DFT results

Within r2SCAN+rVV10, monoclinic O4 Pb1 Th1 (P21/c) is found to have a cell volume (24 atoms) of 343.7 Å³.
orthorhombic Cs2 Se8 Sn3 Zn1 (P212121) was studied in B3LYP (remark: it relaxed far from the starting structure), where its cell volume equals 2263 Å³ and its number of formula units Z equals 4.
Within r2SCAN-L, orthorhombic Cd1 Mg2 Se2 Te1 (Cmc21) is found to have a cell volume (24 atoms) of 696.7 Å³ and a volume per atom of 29.03 Å³.
orthorhombic In2 Ni1 Sc2 Sn4 (Cmmm) was studied in DFT (r2SCAN), where its cell volume equals 399.3 Å³, its number of formula units Z equals 2 and its volume per atom equals 22.18 Å³.